Computed values

When Co3Al4 (space group C2/m, monoclinic) is calculated with DFT-PBEsol, the cell volume V is 177.0 Å³, the number of formula units Z is 2 and the volume per atom is 12.64 Å³.